At the r²SCAN level, intermetallic MgAgAu$_{2}$ (I4/mmm, #139) shows a wavelength (dip in reflectance) of 570 nm and a reflectance (dip in reflectance) of 73 %.